Calculated properties

## Ni2Hf7O12 in I-4m2
r2SCAN results
volume of the conventional unit cell (42 atoms): 490.1 Å³

## Hf3BN5 in P4/ncc, tetragonal
r2SCAN results
volume of the conventional unit cell: 361.4 Å³
number of formula units Z: 4
volume per atom: 10.04 Å³

## HoRh3As2 in C2/m, monoclinic
r2SCAN results
unit cell volume (36 atoms): 596.2 Å³

## Na3PdIn3O8 in R-3m, rhombohedral
r2SCAN results
unit cell volume (hexagonal axes): 577.8 Å³
number of atoms in the cell: 45

## NbPtSe2Te2 in Pm, monoclinic
r2SCAN+D3(BJ) results
unit cell volume: 146.3 Å³
number of formula units Z: 1

## TaCl5 in C2/m
optB88-vdW results
cell volume V (72 atoms): 1896 Å³
volume per atom: 26.33 Å³

## SrCaOBrCl in C2/m, monoclinic
r2SCAN results
volume of the conventional unit cell (Z = 4): 489.4 Å³

## Ag2PdS2 in Cmc21
SevenNet-l3i5 (machine-learned potential) results
remark: doubtful: it relaxed to a cell whose proportions differ from the given one's by over 8%
volume of the unit cell (20 atoms): 403.4 Å³

## MnNi7 in Fm-3m, cubic
r2SCAN results
cell volume V: 346.6 Å³
number of atoms in the cell: 32
volume per atom: 10.83 Å³

## GaCrSbO6 in P4_2nm, tetragonal
r2SCAN+U results
cell volume V: 185.6 Å³
number of atoms in the cell: 18

## CdMn6O8 in Fm-3m, cubic
r2SCAN results
cell volume: 655.8 Å³
number of atoms in the cell: 60

## TcO(SeO4)·H2O in C2
r2SCAN results
volume of the unit cell (Z = 4): 491.6 Å³

## zinc-blende CdS in F-43m
PBEsol results
volume of the unit cell: 197.6 Å³
number of formula units Z: 4

## MgAs2P2 in P2_1/c, monoclinic
AM05 results
unit cell volume: 214.0 Å³
number of formula units Z: 2

## Y2GaTe in Cmcm, orthorhombic
HSE06 results
unit-cell volume (16 atoms): 422.4 Å³

## Fe3Rh in Fm-3m, cubic
r2SCAN results
cell volume (16 atoms): 203.4 Å³